[r²SCAN] IrBa in P6_3/mmc, No. 194: wavelength of the reflectance dip = 530 nm, reflectance at the local minimum of the reflection spectrum = 43 %
[r²SCAN] Ba6Y3Cu9O20 in P-1: Fermi-level DOS projected onto Ba 5d orbitals (per eV per Ba atom) = 0.027, Fermi-level DOS projected onto Y 4d orbitals (per eV per Y atom) = 0.004, Fermi-level DOS projected onto Cu 3d orbitals (per eV per Cu atom) = 0.21, Fermi-level DOS projected onto O 2p orbitals (per eV per O atom) = 0.14
[r2SCAN+rVV10] UH12C8O6 in P-1, No. 2, (011) surface plane, H-terminated, with C and 2 H beneath, from the bulk band edges: E_vac − E_VBM = 7.11 eV
[r²SCAN] PtRhV2 in P4/mmm, No. 123 (remark: metallic, and in good metals electrons carry most of the heat): bulk-to-shear modulus ratio = 1.90, P-wave velocity V_P = 5.63 km s⁻¹, shear sound velocity = 3.13 km s⁻¹, average sound velocity = 3.49 km s⁻¹, θ_D = 432 K, minimum lattice thermal conductivity κ_min = 1.1 W/(m·K)
[r²SCAN] Sn3LaSi3 in R-3, No. 148: magnetization M = 0.00 μB per atom
[perturbation theory (r2SCAN)] ZnPbTe2 in R3m, No. 160, temperature: 600, bands: hse06, carriers: holes, doping: 19: ion-clamped dielectric constant passed to AMSET = 10.4
[r²SCAN] Zn4IrY5 in P4/mmm, No. 123: shortest Y–Ir distance = 2.98 angstrom, shortest Y–Zn distance = 3.05 angstrom
[r²SCAN] Sc3GeSe2 in Immm: selenium 4p occupation number per atom = 4.8, band center ε_4p − E_F of occupied Se states = -4.88 eV
[r²SCAN] In3Ag2Ti3 in Immm, No. 71: V_zz(Ag) = 0.67 ×10²¹ V/m², asymmetry parameter η of the Ag EFG tensor = 0.29
[r2SCAN with HSE06 band edges] Bi2DyO4I in P4/mmm, No. 123, Zr dopant on a Dy site, in the growth that favours it most: energy of defect formation with the Fermi level at the gap centre = -0.10 eV
[r2SCAN with HSE06 band edges] TiZrPb2O6 in R3m, No. 160, Tl dopant on a Pb site, site 3a at 0 0 0: (−1/+1) defect level above the top of the valence band = 0.90 eV, (−1/+1) defect level below the bottom of the conduction band = 2.98 eV
[HSE] TaRb2SeCl5 in I4mm, No. 107: calculated band gap = 2.83 eV
[PET-OMat-S (machine-learned potential)] Zn2Mo in Cmcm, No. 63: bulk modulus = 124 GPa
[r2SCAN with HSE06 band edges] WZnO4 in P2/c, No. 13, C dopant on an O site, site 4g at 0.28 0.39 0.06, in the growth that favours it most (remark: further charges may be stable): formation energy in the +4 charge state with the Fermi level at the valence band maximum = -5.55 eV, formation energy in the +1 charge state with the Fermi level at the valence band maximum = 1.82 eV, formation energy in the 0 charge state with the Fermi level at the valence band maximum = 4.59 eV, formation energy in the -1 charge state with the Fermi level at the valence band maximum = 7.42 eV
[r2SCAN+U] FeLiAs2O7 in C2, No. 5: V_zz(As) = 12.2 ×10²¹ V/m², asymmetry parameter η of the As EFG tensor = 0.20, magnitude of the As quadrupole coupling constant = 91.4 MHz, highest ν_NQR(As) = 46.0 MHz
[r²SCAN] In2AgAsSe2 in I-4m2, No. 119: volume per atom = 28.2 A^3/atom
[PBEsol + spin-orbit coupling] Heusler SnCuRh2: ħω_p = 4.9 eV, ⟨v_F²⟩^(1/2) = 0.56 ×10⁶ m/s, density of states at the Fermi level for both spins = 0.42 per eV per atom, electron-phonon coupling strength = 0.10, electron–phonon transport coupling constant λ_tr = 0.11, phonon energy at 50% of the integrated transport EPC strength λ_tr = 14 meV
[r²SCAN] SrPtAu11 in C2/m: Fermi-level DOS projected onto Sr 4d orbitals (per eV per Sr atom) = 0.22, Fermi-level DOS projected onto Pt 5d orbitals (per eV per Pt atom) = 0.38, Fermi-level DOS projected onto Au 5d orbitals (per eV per Au atom) = 0.081
[r²SCAN] AuNiYSi2 in I-4m2, No. 119: formation enthalpy = -0.70 eV per atom
[r²SCAN] Mg3B2N4 in R-3m, No. 166: crystallographic density D_x = 2.12 g cm⁻³, E_compound − E_competing phases = 145 meV/atom, cohesive energy of the solid = 5.05 eV per atom
[MACE-MPA-0 (machine-learned potential)] CdNaP in F-43m, No. 216: volume per atom = 21.9 A^3/atom
[r²SCAN] NiCu4Zn3 in Immm: DOS at the Fermi level = 0.25 per eV per atom
[r2SCAN+U] VP4O12 in P2_1, No. 4: bulk modulus = 30 GPa
[HSE06 + spin-orbit coupling] GaAs0.1875P0.8125/Al0.25Ga0.75P heterojunction (substrate: GaP(110)): conduction band lineup (Al0.25Ga0.75P measured from GaAs0.1875P0.8125) = -0.118 eV, valence band lineup (GaAs0.1875P0.8125 measured from Al0.25Ga0.75P) = 0.315 eV, calculated band gap of GaAs0.1875P0.8125 = 2.025 eV, calculated band gap of Al0.25Ga0.75P = 2.222 eV